[r2SCAN+rVV10] AlTa3N6 (R-3, no. 148): calculated minimum direct band gap = 2.33 eV
[r2SCAN with spin–orbit coupling] ordered Mg0.2Hg0.4Cd0.4Se (I-4m2, no. 119), hole carriers (remark: The undoped crystal's own electrons and holes change the coefficient by 10 μV/K or more up to 10¹⁸ per cm³ at 600 K and up to 10¹⁹ at 900 K, and the second set's often at heavier doping and lower temperature too. Those values, of which some even have their sign reversed, hang on the gap, and on giving electrons and holes the same relaxation time. r2SCAN usually makes a gap too narrow. HSE06 gives these bands a gap of 0.87 eV): S (900 K, doping 1e+18 cm⁻³) = -168 μV K⁻¹, S (900 K, doping 1e+19 cm⁻³) = 326 μV K⁻¹, S (900 K, doping 1e+20 cm⁻³) = 285 μV K⁻¹, S (900 K, doping 1e+21 cm⁻³) = 118 μV K⁻¹
[EAM (force field)] TaPt2Ni (I4/mmm) (remark: doubtful: it relaxed to a cell whose proportions differ from the given one's by over 8%): cell volume per atom = 14 Å³/atom
[r2SCAN+rVV10] NaSnN (P63mc, no. 186): electron effective mass = 0.23 mₑ
[r2SCAN] Li4CaGd4Mg3Si4O16F8 (P1, no. 1): shear modulus μ = 65 GPa, elastic modulus = 164 GPa
[r2SCAN+rVV10] a-SiO2–Al2O3 (69.3 mol% SiO2, 30.7 mol% Al2O3) (remark: a learned potential made the glass): average Z*(Al) = 2.69 e, average Z*(O) = -1.67 e, average Z*(Si) = 3.15 e
[r2SCAN+rVV10] SrPdSb (I41md, no. 109): bandwidth of hyperbolic dispersion = 0.12 eV, average imaginary part of the interband relative permittivity (800–2500 nm) = 12
[r2SCAN] Y4CdAuZn2 (Pmm2, no. 25), +2.25% biaxial strain in the (100) plane, other dimensions held: mean NN distance = 3.124 Å, shortest Au nearest-neighbour distance = 3.128 Å, maximum distance from Au to its first-shell neighbors = 3.177 Å
[r2SCAN] AcSiBO5 (P3121, no. 152): convex hull distance ΔE_hull = 0.0 meV per atom, E_coh per atom = 6.85 eV/atom, density = 5.92 g/cm³, formation energy E_f calculated with spin–orbit coupling (SOC) = -3.269 eV/atom
[r2SCAN] Mg2Cu3P (P63/mmc): volume-normalized absorption cross section of a small nanosphere in water (400–700 nm) = 13 μm²/μm³, volume-normalized absorption cross section of a small nanosphere in water (700–1350 nm) = 5.1 μm²/μm³
[r2SCAN+rVV10] TiSi(001)/Ir(111) interface: work per unit area to separate the interface into two free surfaces = 4.57 J/m², minimum interfacial distance = 2.30 Å, work function of the film minus that of the substrate = -1.68 eV
[PET-MAD-S 1.6 (machine-learned potential)] YScAl2N4 (P2/m): minimum optical phonon frequency ω_min at the Γ point (imaginary modes negative) = 139.4 cm-1
[r2SCAN+rVV10] germanium phosphide (R-3m, no. 166): mean phonon frequency = 241 cm-1, ΘD from the first moment of the phonon DOS = 463 K, largest gap in the phonon spectrum = 75 cm-1, ZPVE = 44.9 meV per atom, heat capacity per unit mass at constant volume and 298 K = 0.421 J/(g K)
[HSE06] C6H8N2O4S (P21/m, no. 11): calculated E_gap = 4.6 eV
[r2SCAN+U] MgVSiO5 (P1): maximum sphere-projected spin moment = 0.75 μB
[r2SCAN+rVV10 with HSE06 band edges] HoS(100) contact to HgCdO2(11-1) (remark: this method failed a lab check: a barrier's change between two metals on one substrate; 4f levels left out): electron barrier height = -0.01 eV, hole barrier height = 1.86 eV
[PBEsol] ordered Mg0.25Cd0.5Zn0.25Te (Amm2, no. 38): calculated lowest direct band-gap energy E_dir = 0.964 eV
[r2SCAN+rVV10] NiAs-type scandium monotelluride: reflectance (λ = 450 nm) = 25 %, reflectance (λ = 550 nm) = 22 %, reflectance (λ = 633 nm) = 28 %, reflectance (λ = 650 nm) = 32 %
[PET-OMat-S (machine-learned potential)] TlGeI3 (R-3): Hill-averaged shear modulus GH = 3.06 GPa, E_Hill = 7.79 GPa, elastic tensor component C11 = 7.29 GPa, elastic tensor component C12 = 3.38 GPa, elastic tensor component C13 = 4.92 GPa, elastic tensor component C33 = 13.17 GPa
[r2SCAN+U] SrNi(PO4)2 (C2/m, no. 12): shear modulus μ = 56.8 GPa, elastic modulus = 139 GPa, Poisson's ratio σ = 0.23, density = 3.92 g/cm³, incompressibility K = 76.3 GPa, Ranganathan–Ostoja-Starzewski anisotropy index = 0.69
[r2SCAN+U] Cs3Li2PuCl9 (P-3m1, no. 164): convex hull distance ΔE_hull = 15 meV per atom, density = 3.61 g/cm³
[PBEsol] PtMoO4 (P2/c, no. 13): cell volume per atom = 11 Å³/atom
[r2SCAN] InNbWN4 (Pmma, no. 51) (remark: the magnetic order is undecided): total magnetic moment per atom = 0.0 μ_B/atom
[r2SCAN with spin–orbit coupling] Mn5Ir (Cmmm, no. 65): orbital magnetic moment of iridium with spins along the a axis = 0.025 μB